Within DFT (LDA), La2Rh2Cd [P4/mbm] is found to have a unit cell volume of 217.0 Å³ and a number of formula units Z of 2. Within rev-vdW-DF2, HfW2O8 [P-3m1] is found to have a conventional cell volume (11 atoms) of 178.2 Å³. wurtzite ZnS [P63mc] was studied in Stillinger-Weber (force field), where its conventional cell volume equals 78.98 Å³ and its number of formula units Z equals 2. La3Ru2In3 [C2/m] was studied in DFT (r2SCAN), where its conventional cell volume (Z = 2) equals 413.3 Å³. GeTe [P6_3mc] was studied in rVV10, where its cell volume V (4 atoms) equals 142.9 Å³. Ni2Cu2CdGe [P-6m2] was studied in DFT (PBE), where its unit-cell volume equals 81.31 Å³ and its number of formula units Z equals 1. Pb2HfTiO6 [I4/m] was studied in DFT (r2SCAN), where its unit cell volume equals 259.9 Å³ and its number of atoms in the cell equals 20. Within DFT (LDA), TlPSSe2 [Immm] (remark: doubtful: it relaxed to a cell whose proportions differ from the given one's by over 8%) is found to have a unit cell volume (20 atoms) of 476.1 Å³.